First-principles data

| Formula | Space group | Theory | Result |
|---|---|---|---|
| CoRhZnSn intermetallic | F-43m | r²SCAN + spin-orbit coupling | MAE density -0.44 MJ/m³; magnetocrystalline anisotropy (MCA) -0.16 meV per magnetic atom |
| CrRh4AuGa2 intermetallic | P4/mmm | r²SCAN + spin-orbit coupling | MAE density -0.82 MJ/m³; magnetocrystalline anisotropy (MCA) -0.58 meV per magnetic atom |
| Ti4MnIr5 intermetallic | P4/mmm | r²SCAN + spin-orbit coupling | MAE density -6.08 MJ/m³; magnetocrystalline anisotropy (MCA) -5.6 meV per magnetic atom; spin magnetisation 0.40 T |
| lithium thallium manganese bromide LiTlMnBr6 | P312 | r²SCAN + spin-orbit coupling | MAE density 0.0045 MJ/m³; magnetocrystalline anisotropy (MCA) 0.0068 meV per magnetic atom |
| Ti6Nb2Mo intermetallic | P-3m1 | r²SCAN + spin-orbit coupling | MAE density 0.15 MJ/m³; magnetocrystalline anisotropy (MCA) 0.036 meV per magnetic atom; magnetocrystalline anisotropy field μ₀H_A 1.0 T; magnetic hardness parameter 1.17; BH_max limit 27 kJ/m³; spin magnetisation 0.37 T |
| lanthanum nickel nitride La2NiN3 | Immm | r²SCAN + spin-orbit coupling | MAE density 0.092 MJ/m³; magnetocrystalline anisotropy (MCA) 0.051 meV per magnetic atom; spin magnetisation 0.13 T |
| Co2Si | Pnma | r²SCAN + spin-orbit coupling | MAE density 0.36 MJ/m³; magnetocrystalline anisotropy (MCA) 0.035 meV per magnetic atom; magnetocrystalline anisotropy field μ₀H_A 1.6 T; magnetic hardness parameter 1.19; BH_max limit 64 kJ/m³; spin magnetisation 0.57 T |
| MgHfCo2 intermetallic | Fm-3m | r²SCAN + spin-orbit coupling | MAE density 4.81 MJ/m³; magnetocrystalline anisotropy (MCA) 0.88 meV per magnetic atom |
| Co6RhPt | P4/mmm | r²SCAN + spin-orbit coupling | MAE density -1.03 MJ/m³; magnetocrystalline anisotropy (MCA) -0.10 meV per magnetic atom; spin magnetisation 1.60 T |
| VPd9Zn2 intermetallic | P4/mmm | r²SCAN + spin-orbit coupling | MAE density -0.018 MJ/m³; magnetocrystalline anisotropy (MCA) -0.020 meV per magnetic atom |
| magnesium manganese vanadium oxide MgMnV4O12 | P1 | r²SCAN + spin-orbit coupling | MAE density 0.43 MJ/m³; magnetocrystalline anisotropy (MCA) 0.26 meV per magnetic atom; magnetocrystalline anisotropy field μ₀H_A 3.6 T; magnetic hardness parameter 2.43; BH_max limit 18 kJ/m³; spin magnetisation 0.30 T |
| iron sulfarsenide (FeAsS) | Pmn2_1 | r²SCAN + spin-orbit coupling | MAE density 0.24 MJ/m³; magnetocrystalline anisotropy (MCA) 0.065 meV per magnetic atom |
| Pd3Pt5 intermetallic | P4/mmm | r²SCAN + spin-orbit coupling | MAE density 1.14 MJ/m³; magnetocrystalline anisotropy (MCA) 0.11 meV per magnetic atom; spin magnetisation 0.19 T |
| strontium iron rhodium silicide SrFeRhSi2 | I-4m2 | r²SCAN + spin-orbit coupling | MAE density 0.26 MJ/m³; magnetocrystalline anisotropy (MCA) 0.14 meV per magnetic atom |
| Rh2FeSn intermetallic | Fm-3m | r²SCAN + spin-orbit coupling | MAE density 1.35 MJ/m³ |
| cesium scandium vanadium bromide CsScVBr6 | P312 | r²SCAN + spin-orbit coupling | MAE density 0.0074 MJ/m³; magnetocrystalline anisotropy (MCA) 0.015 meV per magnetic atom; spin magnetisation 0.11 T |